| compound | space group | case | theory | remark | result |
|---|---|---|---|---|---|
| SrCaZnSb2 | Cmc21 | - | r2SCAN + SOC | The undoped crystal's own electrons and holes change the coefficient by 10 μV/K or more up to 10¹⁹ per cm³ at 600 K and up to 10¹⁹ at 900 K, and the second set's often at heavier doping and lower temperature too. Those values, of which some even have their sign reversed, hang on the gap, and on giving electrons and holes the same relaxation time. r2SCAN usually makes a gap too narrow. HSE06 gives these bands a gap of 0.42 eV | a-axis Seebeck coefficient α_a (undoped, T = 300 K) -389 uV/K; a-axis Seebeck coefficient α_a (undoped, T = 600 K) -238 uV/K; a-axis Seebeck coefficient α_a (undoped, T = 900 K) -187 uV/K; Seebeck coefficient along b at zero doping and T = 300 K 181 uV/K; Seebeck coefficient along b at zero doping and T = 600 K 133 uV/K; Seebeck coefficient along b at zero doping and T = 900 K 124 uV/K |
| ScRu2 | Fd-3m | - | DFT (r2SCAN) | - | C11 230 GPa; C12 187 GPa; C44 70.9 GPa |
| Yb3P6O6N8 | P-3 | at a temperature of 600 K | DFT (r2SCAN) | - | κ_L,a 1.6 W m⁻¹ K⁻¹; lattice thermal conductivity κ_l in the b direction 1.6 W m⁻¹ K⁻¹; c-axis phonon thermal conductivity k_ph 0.60 W m⁻¹ K⁻¹ |
| Y12MgCo5 | Immm | - | DFT (r2SCAN) | - | largest atomic magnetic moment 1.50 Bohr magnetons; spontaneous magnetization 0.00 T; magnitude of the spin polarization at the Fermi level 0.00 %; energy advantage of parallel spin alignment over the best alternative arrangement -21 meV per magnetic atom |
| SrBi2O6 | P-31m | (0001) slab | DFT (r2SCAN) | - | surface IP 5.60 eV |
| Mg6TcO8 | Fm-3m | - | DFT (r2SCAN) | - | ρ 4.06 g cm⁻³; E_compound − E_competing phases 28 meV/atom; E_coh per atom 5.30 eV/atom |
| Nb2Be17 | R-3m | - | DFT (r2SCAN) | - | resistivity–mean free path product along the worst axis 15.9 ×10⁻¹⁶ Ω m² |
| Sc2AsS | P63/mmc | (10-13) slab | DFT (r2SCAN) | - | surface formation energy 1.15 J/m² |
| dolomite-type MgSn(BO3)2 | - | Si on the B site (Si_B), under the most favorable growth conditions for the defect | r2SCAN with HSE06 band edges | - | energy of formation for net charge +1 with the electron chemical potential at the VBM -1.29 eV; energy of formation for net charge 0 with the electron chemical potential at the VBM 3.17 eV; energy of formation for net charge -1 with the electron chemical potential at the VBM 8.82 eV |
| Y3RhO6 | R-3 | - | DFT (r2SCAN) | - | m_h* (ab plane) 5.6 m_0; effective mass of holes in the c direction 8.7 m_0 |
| Sr2CuO2Br2 | I4/mmm | at a temperature of 300 K | r2SCAN+rVV10 | - | median group velocity of heat-carrying phonons along the direction of lowest thermal conductivity 0.96 km/s; κ-weighted median phonon lifetime for transport along the least conductive direction 6.8 ps |
| MgPbZn2Se2S2 | Cm | - | optB86b-vdW | - | calculated band-gap energy 1.02 eV |
| PuPd5 | Cmmm | - | DFT (r2SCAN) | - | E_form -0.52 eV/atom |
| TaNbMoB6 | P-6m2 | - | DFT (r2SCAN) | - | E_form -0.58 eV/atom |
| CsBiTeS | P21/c | - | r2SCAN+rVV10 | - | E_form -0.80 eV/atom |
| BaAlPbH | P3m1 | - | r2SCAN+rVV10 | - | shear modulus 32.7 GPa; tensile modulus 77.4 GPa; Poisson's ratio (μ) 0.18; ρ 6.24 g cm⁻³; bulk modulus −V(∂P/∂V) 39.1 GPa; universal anisotropic index 1.0 |
| SrSn2Sb2 | R-3m | - | r2SCAN+rVV10 | - | density of states at the Fermi energy including spin-orbit interaction 0.02 per eV per atom |
| Ac2PH2Br | P-3m1 | - | DFT (r2SCAN) | - | conduction-band density-of-states effective mass 0.40 m_0; conduction-band effective DOS at 300 K 6.4e+18 per cm³; spacing of the two lowest CBs 0.78 eV; hole eff. mass 0.56 m_0; DOS effective mass m*_DOS (holes) 1.1 m_0; effective valence band density of states (300 K) 3.1e+19 per cm³ |
| Au8InSi2 | C2/m | - | DFT (r2SCAN) | - | lightness (L*) 86; color coordinate a* -1; CIELAB b* 4; C* 4 |
| HoP5 | P21/m | holes | r2SCAN + SOC | The undoped crystal's own electrons and holes change the coefficient by 10 μV/K or more up to 10¹⁹ per cm³ at 600 K and up to 10²⁰ at 900 K, and the second set's often at heavier doping and lower temperature too. Those values, of which some even have their sign reversed, hang on the gap, and on giving electrons and holes the same relaxation time. r2SCAN usually makes a gap too narrow. In the DFT code and without spin-orbit coupling, HSE06 gives these bands a gap of 0.67 eV | maximum power factor divided by relaxation time at 300 K with a Seebeck coefficient magnitude of at least 100 μV/K 3.6 ×10¹⁰ W/(m K² s) |
| CsMgAuS2 | Cmme | - | r2SCAN+rVV10 | - | dE_g/dP -133 meV/GPa; calculated volume deformation potential of the band gap a_V 3.71 eV; calculated direct-gap volume deformation potential a_V 3.71 eV; bulk modulus −V(∂P/∂V) 27.9 GPa |
| K2MnI2Br4 | C2/m | - | r2SCAN+U+rVV10 | - | m(Mn) 3.79 Bohr magnetons; m(I) -0.17 Bohr magnetons; m(Br) -0.10 Bohr magnetons |
| Ni3PtN | Pm-3m | - | DFT (r2SCAN) | - | net magnetization 0.31 μB per atom |
| LiHSO4 | P21/c | p-type conduction | HSE06 + SOC | The holes are so heavy that they may hop rather than move in bands, which the calculation assumes | thermoelectric power (TEP) at 600 K with doping of 1e+18 per cubic centimetre 862 uV/K; thermoelectric power (TEP) at 600 K with doping of 1e+19 per cubic centimetre 664 uV/K; thermoelectric power (TEP) at 600 K with doping of 1e+20 per cubic centimetre 466 uV/K; thermoelectric power (TEP) at 600 K with doping of 1e+21 per cubic centimetre 268 uV/K |
| TlTmCdCl6 | P-31c | - | r2SCAN+rVV10 | 4f levels left out | energy above the hull (EAH) 21 meV/atom; ρ 4.32 g cm⁻³; DFT+SOC formation energy -1.922 eV/atom |
| K3AgSe4 | Immm | - | r2SCAN+rVV10 | - | interband contribution to ε_2 at 0.5 eV 0.00; interband contribution to ε_2 at 0.75 eV 0.04; interband contribution to ε_2 at 1 eV 0.17; interband contribution to ε_2 at 1.25 eV 3.9; interband contribution to ε_2 at 1.5 eV 1.8; interband contribution to ε_2 at 2 eV 1.3 |
| Au3Cd2 | I4/mmm | at the lattice parameters of Au3Ag2 | DFT (PBEsol) | - | wavenumber of the lowest-lying optical phonon at the Brillouin zone centre (negative if imaginary) 48.63 1/cm |
| SrYPd2P2 | P-3m1 | - | DFT (r2SCAN) | - | electric field gradient V_zz at P -3.67 ×10²¹ V/m²; η of the EFG at P 0.00 |
| FePtSi2 | P4/mmm | - | hybrid DFT (HSE06) | without LO-TO splitting | maximum zone-center phonon frequency (no LO-TO splitting) 284 1/cm |
| pyromorphite (Pb5(PO4)3Cl) | - | - | r2SCAN0 | - | calculated band-gap energy 5.62 eV |
| Ge3Si3N8 | C2 | - | hybrid DFT (HSE06) | doubtful | hole effective mass m_h* harmonically averaged over directions 1.386 m_0 |
| CsLuNiO3 | Cmcm | - | hybrid DFT (HSE06) | - | calculated band-gap energy 3.49 eV |